Compound; Space group; Theory; Total magnetic moment [μB per formula unit]
Co5LaP3; Cmcm; GGA-PBE; 0.00